DFT results

Crystal, Symmetry, Case, Functional, Remark, Result, experiment
LuOs3Be2, P6/mmm, no spin, r²SCAN, -, ρ_calc 14.60 g cm⁻³; E_coh 6.22 eV per atom; density of states at the Fermi level 0.59 per eV per atom, -
CaBi, P63/mmc, -, GGA-PBE, -, magnetic moment 0.00 Bohr magnetons per atom, -
NaTiO(AsO4), Pna21, -, r²SCAN, -, magnetic moment 0.00 Bohr magnetons per atom, -
InAlP2, P-4m2, -, GGA-PBEsol, -, directionally averaged hole effective mass (harmonic mean) 0.244 m_0, -
NiPtO2, R-3m, "double counting: fixed, kelvin: 600", "PBEsol+DMFT at 600 K with a fixed double counting, paramagnetic", -, theoretical paramagnetic-phase band gap from dynamical mean-field theory 0.0 eV; largest long-lived local moment along one axis in paramagnetic DMFT 1.4 μB; largest single-axis instantaneous local moment from dynamical mean-field theory 1.68 μB, -
NaBaBi, P63/mmc, -, r²SCAN+rVV10, -, E_form -0.93 eV per atom, -
scheelite-type HfSiO4, -, -, GGA-PBE, -, E_form -3.05 eV per atom, "HfSiO4 (hafnon (zircon structure), I41/amd): formation enthalpy = -2050.6 kJ/mol (298 K, drop solution calorimetry)"
V2BeB6, P6/mmm, -, r²SCAN, -, ρ_calc 4.27 g cm⁻³; E_coh 6.04 eV per atom; density of states at the Fermi level 0.26 per eV per atom, -
La2YbY2, R-3m, -, r²SCAN, -, E_form 0.04 eV per atom, -
RbNa2Zn3As3, P63/mmc, -, r²SCAN, -, magnetic moment 0.00 Bohr magnetons per atom, -
SrLaAgH6, I4mm, -, r²SCANh, -, magnetic moment 0.00 Bohr magnetons per atom, -
LaRuAsO, P4/nmm, -, r²SCAN, -, E_form -2.10 eV per atom, -
Bi2O2S, P-3m1, -, r²SCAN+D4, -, magnetic moment 0.00 Bohr magnetons per atom, -
MgZnAl4O8, F-43m, -0.75% biaxial strain in the (111) plane, GGA-PBEsol, doubtful, directionally averaged hole effective mass (harmonic mean) 1.074 m_0, -
CsCl-type AuZn, -, (110)-oriented surface, r²SCAN, -, E_vac − EF 4.86 eV, -
ilmenite NaSbO3, R-3, -, PET-OMAD-S (machine-learned potential), -, elastic modulus C44 19.64 GPa; Poisson's ratio νH in the Hill approximation 0.296; vL (polycrystal) 5.023 km/s; polycrystalline shear wave velocity 2.703 km/s; Debye temperature from elastic wave velocities 379.7 K, -